DFT results

CaMg2Cu3 [P4/mmm] | HSE12 | volume of the unit cell 110.1 Å³ | number of formula units Z 1